compound	method	remark	result
Pm3̄m ZrRh₃(100) grown on I4̄2m Cu₂ZnSiTe₄(001)	r2SCAN+rVV10	this method failed a lab check: work of separation	work of separation 2.06 J/m²
P2₁/m HfSe₃(101̄) grown on Fm3̄m Cs₂SnCl₆(110), lattice match 2	r2SCAN+rVV10	-	work of separation 0.242 J/m²; minimum atom–atom distance between film and substrate 3.01 Å; interface dipole potential 0.627 eV
Pm3̄m SmRh(110) grown on F4̄3m BAs(110)	r2SCAN+rVV10	this method failed a lab check: work of separation	work of separation 2.37 J/m²
Fm3̄m Au(100) grown on R3̄m CuGaO₂(011̄2)	r2SCAN+rVV10	this method failed a lab check: work of separation	work of separation 1.16 J/m²
R3̄m CuAlO₂(011̄2) grown on P6₃mc CdS(101̄0)	r2SCAN+rVV10	-	work of separation 0.515 J/m²; minimum atom–atom distance between film and substrate 2.34 Å; interface dipole potential -0.420 eV
P6₃/mmc Cr₂AlC(101̄0) grown on Im3̄m Nb(110)	r2SCAN+rVV10	-	work of separation 3.40 J/m²; minimum atom–atom distance between film and substrate 2.22 Å; contact potential difference V_CPD -0.25 eV
Bi(0001) in contact with Ta₂C(0001)	r2SCAN+rVV10	-	work of separation 2.58 J/m²; wetting angle 0 deg; metal–substrate distance 2.36 Å
Pmc2₁ ScAlN₂(100) [wurtzite (11-20)] grown on P6₃mc InN(101̄0)	r2SCAN+rVV10	-	work of separation 2.06 J/m²; minimum atom–atom distance between film and substrate 1.94 Å; interface dipole potential 0.38 eV